{"formula": "trigonal GaBPSb", "sg": "P3m1", "case": "+3% biaxial strain parallel to (0001)", "xc": "PBEsol+SOC", "calculated direct gap E_g,dir [eV]": 0.290}